DFT results

DFT (r2SCAN) predicts that D03 Ta₃W has a states at the Fermi level of 0.98 per eV per atom.

r2SCAN+rVV10 predicts that a (0001)-oriented surface of CaAl2Si2-type BaMg₂As₂ (space group P3̄m1) (Mg termination above As, from the bulk band edges) has a surface ionization energy of 4.1 eV.

r2SCAN+rVV10 gives WMo₂Te₆ (space group P3m1) a density of 7.93 g/cm³.

PBEsol+DMFT at 600 K with a fixed double counting, paramagnetic gives La₁₂Fe₆Sn (space group Im3̄) (double counting: fixed, bands: pbesol, kelvin: 600) a paramagnet's gap by DMFT of 0.0 eV, a mass enhancement by DMFT of 1.75, an electronic heat capacity coefficient γ by DMFT, per formula unit of 152.6 mJ/(mol K²), a paramagnet's largest lasting local moment along one axis by DMFT of 0.90 μB and a largest instantaneous local moment along one axis by DMFT of 1.97 μB.

DFT (PBEsol) gives Zr5NiSb3 (space group P63/mcm) a bulk modulus of 130 GPa.

r2SCAN+rVV10 predicts that CaSn₂Te₃ (space group Immm) has a bulk modulus of 45 GPa.

DFT (r2SCAN) gives BaAgSF (space group P4/nmm) a distance to the next valence band of 0.00 eV.

DFT (r2SCAN) predicts that CaRh₂RuO₆ (space group R3) has a density of 6.47 g/cm³.

DFT (r2SCAN) gives LuRh₄B₄ (space group I4₁/acd) a plasma frequency of 2.31 eV, a rms Fermi velocity of 2.15 ×10⁵ m/s, a resistivity times mean free path of 21.7 ×10⁻¹⁶ Ω m², a lowest plasma frequency of 2.23 eV, a highest plasma frequency of 2.36 eV and a resistivity times mean free path along best axis of 21.5 ×10⁻¹⁶ Ω m².

HSE06 + spin-orbit coupling predicts that CuS₂F (space group C222₁) has a undoped Seebeck coefficient (300 K) of -2 μV/K, a undoped Seebeck coefficient (600 K) of -3 μV/K and a undoped Seebeck coefficient (900 K) of -6 μV/K.

DFT (PBEsol) predicts that ZnAg (space group R3̄m) has a resistivity from phonons at 300 K (in the basal plane) of 6.077 μΩ cm, a resistivity from phonons at 300 K (along c) of 4.717 μΩ cm, an electron-phonon coupling constant λ of 0.392 and an electrons' mean free path at 300 K of 16.16 nm. When ZnAg (phase not stated) is measured, the resistivity is 6.2 μΩ cm (298 K).

hybrid DFT (HSE06) gives CuTc2O8 (space group P-1) a computed least direct gap of 3.75 eV.

DFT (r2SCAN) predicts that LiFe₆Ge₅ (space group R3̄m) has a plasma frequency of 2.19 eV, a rms Fermi velocity of 2.41 ×10⁵ m/s, a resistivity times mean free path of 27.5 ×10⁻¹⁶ Ω m², a lowest plasma frequency of 1.75 eV, a highest plasma frequency of 2.38 eV and a resistivity times mean free path along best axis of 23.5 ×10⁻¹⁶ Ω m².

DFT (r2SCAN) gives Ca₃FeRhO₆ (space group R3̄c) a shear modulus of 68 GPa and a Young's modulus of 174 GPa.

DFT (r2SCAN) gives Zr₄PtCu (space group P4/mmm) an interband ε2 (3 eV) of 13 and an interband ε2 (5 eV) of 14.

evGW@r2SCAN gives TiSn₃S₇Se (space group R3m) (+1% uniaxial strain along [0001]) a computed smallest direct gap of 1.761 eV.